DFT results

Compound, Space group, Theory, Result
erbium nickel aluminum germanide Er₃NiAl₃Ge₂, P6̄2m, DFT (r2SCAN), volume of the unit cell (9 atoms) 167.8 Å³
Ag-Au-Al compound AgAuAl, Fmm2, DFT (r2SCAN), cell volume 198.0 Å³; number of atoms in the cell 12; volume per atom 16.50 Å³